Mo3Ta2V2 (C2/m); r2SCAN; states at the Fermi level per eV per atom of its element (Ta 5d) 0.63; states at the Fermi level per eV per atom of its element (V 3d) 1.10; states at the Fermi level per eV per atom of its element (Mo 4d) 0.47
Bi3InS6 (R3m); r2SCAN's bands fitted to HSE06's (with spin-orbit coupling); band gap of the bands used, in HSE06 with spin-orbit coupling 0.81 eV
Ga4GePt3Sr2 (P-4m2); r2SCAN; reflectance (450 nm) 57 %; reflectance (550 nm) 67 %; reflectance (633 nm) 64 %; reflectance (650 nm) 65 %
orthorhombic LaInO3 (100) on top of cubic Ge (110); r2SCAN+rVV10; work of separation 1.49 J/m²; shortest distance across 1.85 Å; interface dipole -0.607 eV
ReS3Se3V2 (Cm); r2SCAN+D3(BJ); volume 18.6 Å³/atom
scandium oxychloride (ScOCl) (Pmmn), (001) surface, outermost layer Cl, subsurface Sc, from the bulk band edges; HSE06; surface electron affinity 3.26 eV
low-temperature argyrodite ILi6PS5; r2SCAN; electron Frohlich coupling 1.68; electron polaron binding 69 meV; electron polaron mass 0.59 m_e; hole Frohlich coupling 3.54; hole polaron binding 150 meV; hole polaron mass 5.1 m_e
Cl6In3Y (P2_1/c); r2SCAN+rVV10; energy above hull 35 meV/atom; cohesive energy 3.68 eV/atom; density 3.60 g/cm³